Calculated properties

compound	theory	remark	vibrational entropy at 300 K [k_B per atom]	ZPE [meV per atom]
amorphous Ge0.34Te0.15Se0.51	r2SCAN+rVV10	a learned potential made the glass	4.97	26.6
amorphous Ge28Si23Se49	r2SCAN+rVV10	a learned potential made the glass	4.25	35.5
amorphous Zr–Mo (75 at.% Zr and 25 at.% Mo)	r2SCAN meta-GGA	a learned potential made the glass	4.71	24.6
amorphous Al0.47Hf0.35Si0.18O1.77	r2SCAN+rVV10	a learned potential made the glass	1.94	84.6
amorphous La0.5Hf0.2Y0.16Ta0.14O1.74	r2SCAN+rVV10	a learned potential made the glass	2.85	57.6
amorphous Hf0.31Zr0.29La0.21Nb0.19O1.99	r2SCAN+rVV10	a learned potential made the glass	2.53	65.2
amorphous Ni0.55Ta0.17W0.05P0.23	r2SCAN meta-GGA	a learned potential made the glass	3.63	38.3
amorphous In0.41Si0.24Ga0.22Sn0.13O1.69	r2SCAN+rVV10	a learned potential made the glass	2.33	75.3